Simulation summary

r2SCAN meta-GGA gives Na5Nb2F13 (space group C2/m) a volume of 13 Å³ per atom. r2SCAN meta-GGA gives the (101) surface of Ca5Pd2Au (space group I4/mcm) (ending in Ca over Ca and Pd and, on the other side, ending in Ca over Pd) a mean surface energy of 0.70 J/m² and a mean tensile surface stress averaged over directions of 0.8 N/m. r2SCAN+rVV10 with HSE06 band edges predicts that Li3Sb(100) [Fm-3m] with a LaBi(100) [Fm-3m] overlayer (remark: this method failed a lab check: a barrier's change between two metals on one substrate) has an electron barrier of 1.25 eV and a hole barrier of -0.223 eV. MACE-MPA-0 (machine-learned potential) predicts that ordered Mg0.75Hg0.25O (space group Imm2) (remark: without LO-TO splitting) has a top optical phonon of 548 cm⁻¹. r2SCAN meta-GGA predicts that CuNaPaSe4 (space group P2_1/m) has a field gradient Vzz (Na) of -0.63 ×10²¹ V/m², a field gradient's asymmetry (Na) of 0.84, a quadrupole coupling size (Na) of 1.58 MHz, a highest NQR line (Na) of 0.878 MHz, a field gradient Vzz (Cu) of -4.34 ×10²¹ V/m² and a field gradient's asymmetry (Cu) of 0.56. r2SCAN meta-GGA predicts that CuSe6Y3 (space group P2_1/m) has a distance to the next valence band of 0.00 eV. r2SCAN+rVV10 predicts that BaP3 (space group C2/m) has a bulk over shear modulus of 1.80, a longitudinal sound speed of 4.65 km/s, a transverse sound speed of 2.63 km/s, a mean sound speed of 2.92 km/s, a Debye temperature of 299 K and a minimum lattice thermal conductivity of 0.65 W/(m K). HSE12s predicts that ordered Cd0.125Hg0.5Zn0.375Se (space group P3m1) (using the CdHg4Zn3S8 cell parameters) has a calculated band gap of 0.7 eV.